First-principles data

| Formula | Symmetry | Functional | Net magnetic moment per formula unit [μB] |
|---|---|---|---|
| Zr4CoAg | P4/mcc | r2SCAN meta-GGA | 0.00 |